Computed values

Task: estimate the PBEsol result for SrGe$_2$Te$_3$ [P$\bar{3}$m1].
Answer: computed band gap 1.04 eV

Task: estimate the r2SCAN+U result for AlNiNa$_2$O$_4$ [P2/m].
Answer: Ni magnetic moment 0.99 μ_B

Task: estimate the r²SCAN result for In$_9$Ir$_2$Ba [P6/mmm].
Answer: electrical resistivity at 300 K 33.0 μΩ cm

Q: What does PBEsol give for ScInN2 [R3m]?
A: The incompressibility is 142 GPa.

Q: What does r2SCAN+rVV10 give for C24H24N2O2 [P-1]?
A: The principal EFG component V$_{zz}$ at the O site is -14.3 ×10²¹ V/m², the oxygen electric field gradient (EFG) asymmetry parameter is 0.41, the O quadrupolar coupling constant C$_Q$ (absolute value) is 8.86 MHz, the O NQR frequency ν$_{NQR}$ (highest line) is 2.58 MHz, the principal EFG component V$_{zz}$ at the N site is -7.20 ×10²¹ V/m² and the nitrogen electric field gradient (EFG) asymmetry parameter is 0.28.

Task: estimate the r²SCAN result for Hf2CoCuGe2 [P21/m] (wavelength: 633, thickness: 10).
Answer: ⟨σ$_{abs}$⟩/V over the 400–700 nm band for a small sphere in H₂O 12.7 μm² per μm³, ⟨σ$_{abs}$⟩/V over the 700–1350 nm band for a small sphere in H₂O 4.5 μm² per μm³ and average interband ε$_2$ from 800 to 2500 nm 32.2

Q: What does HSE06 give for Al on Ge's site next to S on Ge's site in diamond-cubic Ge [Fd-3m]?
A: The complex binding energy for Fermi level at the valence band maximum (> 0 is attractive) is 1.17 eV, the complex binding energy for Fermi level in the middle of the gap (> 0 is attractive) is 1.08 eV, the complex binding energy for Fermi level at the conduction band minimum (> 0 is attractive) is 0.77 eV and the complex binding energy for neutral defects (> 0 is attractive) is 1.38 eV.

Task: estimate the r2SCAN+rVV10 with HSE06 band edges result for F on O's site in C6H6N4O3Pb [P-1] (site 2i at 0.21 0.11 0.02).
Answer: ZPL for capture of a valence-band hole (initial charge state 0) 2.15 eV, Franck–Condon relaxation energy on hole trapping by the 0 charge state 1.99 eV, mean phonon energy ħω for hole capture at q = 0 80 meV, Huang–Rhys factor (lower bound) for hole capture in the 0 charge state 25.0 and classical energy barrier for hole capture by multiphonon emission at charge 0 0.00 eV

Task: estimate the r²SCAN result for RuVNb$_{14}$ [P4/mmm].
Answer: net magnetization 0.00 μ_B/atom

Q: What does r2SCAN+rVV10 give for MFM-300(V(IV)) (C$_{16}$H$_6$O$_{10}$V$_2$)?
A: The effective electron mass in the c direction is 0.43 mₑ.

Task: estimate the HSE06+D3(BJ) result for Sr$_2$H$_4$Se$_3$S [Cm].
Answer: directional harmonic mean hole mass ⟨1/m$_h$*⟩⁻¹ 0.696 mₑ, highest zone-center phonon frequency of the computed cell 2697 cm-1 and E$_{mix}$ (ref. SrH$_2$S$_2$ and SrH$_2$Se$_2$, both P$\bar{3}$m1) 1.298 meV/atom

Q: What does r2SCAN+rVV10 with HSE06 band edges give for substitutional vanadium on the In site in wurtzite indium monophosphide (in the growth that favours it most)?
A: The defect formation energy with E$_F$ halfway between the VBM and CBM is 1.56 eV.